Calculated properties

HSE06 predicts that substitutional Ti on the Si site ($\mathrm{Ti_{Si}}$) in Si$_{40}$N$_{40}$O$_{20}$ glass (arithmetic mean over sites) (remark: this method failed its lab check in oxides; a learned potential made the glass) has an effective U for charge state -1 of 1.38 eV.

HSE06 gives substitutional Bi on the Zr site ($\mathrm{Bi_{Zr}}$) in Zr$_{16.67}$Si$_{16.67}$O$_{66.67}$ glass (arithmetic mean over sites) (remark: this method failed its lab check; a learned potential made the glass) an effective U for charge state 0 of -0.24 eV and an effective U for charge state -1 of 3.72 eV.